First-principles data

| Formula | Symmetry | Case | Theory | Result |
|---|---|---|---|---|
| PdSiS3 | C2/m, #12 | under uniaxial strain of -1.5% in the [010] direction | r2SCAN+rVV10 | average volume per atom 20.6 A^3/atom |
| CsRbLi2Zn2O4 | C222 | +2% uniaxial strain along [001] | DFT (PBEsol) | total (electronic + ionic) dielectric constant 16.3 |